[r2SCAN+rVV10] Cu2Mn3Te4 (space group P-42m): volume of the unit cell (Z = 1) = 232.1 Å³
[r²SCAN] TiCo3Al5 (space group Imm2): volume of the unit cell = 267.3 Å³, number of formula units Z = 2
[GGA-PBEsol] rutile TiO2 (space group P42/mnm): volume of the conventional unit cell (Z = 2) = 61.95 Å³
[PET-MAD-S 1.6 (machine-learned potential)] hexagonal sodium bismuthide (space group P6_3/mmc): conventional cell volume (8 atoms) = 233.2 Å³
[PBE+D3(BJ)] Sn2SSe3 (space group Pm): unit cell volume = 148.2 Å³, number of formula units Z = 1
[r²SCAN] CaAl2Si2 (space group P-3m1): cell volume = 105.3 Å³, number of atoms in the cell = 5, volume per atom = 21.07 Å³
[r²SCAN] ScZn2SbS6 (space group R3): volume of the unit cell (hexagonal axes, 30 atoms) = 601.0 Å³, volume per atom = 20.03 Å³
[PBEsol+U] ordered Mg0.6Zn0.4S0.6Se0.4 (space group R3m): cell volume V (hexagonal axes) = 665.5 Å³, number of atoms in the cell = 30, volume per atom = 22.18 Å³
[GGA-PBE] NiCu3 (space group P-6m2): unit cell volume (4 atoms) = 46.37 Å³
[r2SCANh] MgAs2P2 (space group P21/c): cell volume V = 215.4 Å³, number of formula units Z = 2
[PBE+D3(BJ)] Nb2Se3Te (space group P3m1): unit-cell volume (6 atoms) = 133.7 Å³
[SOGGA] Ba2UMnS2O4 (space group I4/mmm): cell volume = 366.8 Å³, number of atoms in the cell = 20
[HSE06] α-nickel molybdate: cell volume (48 atoms) = 587.8 Å³
[MACE-MPA-0 (machine-learned potential)] Ta4Cr3 (space group I4/mmm): volume of the unit cell = 216.0 Å³, number of atoms in the cell = 14
[PET-OMAD-S (machine-learned potential)] AgCd2GaSe4 (space group Cm): cell volume = 420.5 Å³, number of atoms in the cell = 16
[PBE0] CsSc(SeO3)2 (space group Pnma): unit cell volume (40 atoms) = 716.4 Å³
[GGA-PBEsol] Ag2LiInBr2Cl4 (space group P1): unit cell volume = 244.3 Å³, number of atoms in the cell = 10
[r²SCAN] Be2TeSe (space group I-42d): volume of the unit cell = 317.8 Å³, number of formula units Z = 4
[GGA-PBE] SbBP2 (space group P3m1): unit cell volume = 80.73 Å³, number of atoms in the cell = 4, volume per atom = 20.18 Å³
[MACE-MPA-0+D3(BJ) (machine-learned potential)] Y2ScInN4 (space group Pmmm): cell volume = 106.3 Å³, number of atoms in the cell = 8
[r²SCAN] Pd2InF7 (space group C222_1): unit cell volume (Z = 4) = 563.2 Å³
[r2SCAN+rVV10] Sn2P2S6 (space group R-3): unit-cell volume (hexagonal axes) = 721.8 Å³, number of atoms in the cell = 30, volume per atom = 24.06 Å³
[GGA-PBEsol] CdLi5 (space group P-62m): unit cell volume (Z = 1) = 109.6 Å³, volume per atom = 18.26 Å³
[r²SCAN] Ga3Al2N3P2 (space group R3m): unit cell volume (hexagonal axes) = 431.3 Å³, number of formula units Z = 3, volume per atom = 14.38 Å³